DFT results

* GaP₀.₆₂₅As₀.₃₇₅ (P6₃mc), random alloy: HSE06 energy of the lowest conduction band near the k-point (0.45, 0, 0.33) above the valence-band top 2.01 eV, band gap from the valence band maximum to the conduction band edge at M 2.08 eV
* Sb₂S₁.₈₇₅Se₁.₁₂₅ (Pnma), random alloy: HSE06 E_c(k) − E_VBM at zone-boundary k = (0.5, 0, 0) 1.88 eV, energy of the lowest conduction band near the k-point (0.04, 0.28, 0.01) above the valence-band top 1.96 eV